Simulation summary

| Formula | Space group | System | Method | Result |
|---|---|---|---|---|
| cubic SnCa6O8 | Fm-3m, No. 225 | calculated at 600 K | r²SCAN | cubic anharmonic force as a percentage of the harmonic force at classical thermal displacements 23; four-phonon scattering as a percentage of all scattering of heat-carrying phonons 8; Wigner coherence term as a percentage of total κ_L 12 |
| hexagonal Zn2MgY | P6_3/mmc, No. 194 | - | r²SCAN | N(E_F) 0.27 per eV per atom |
| tetragonal Ga2CoIr2FeMn2 | P-4m2, No. 115 | - | HSE06 | maximum site-projected spin moment 3.998 μB |
| MnCo2Ge | Fm-3m | +1.6% uniaxial strain along [111] | OFR2 | volume per atom 11 Å3/atom |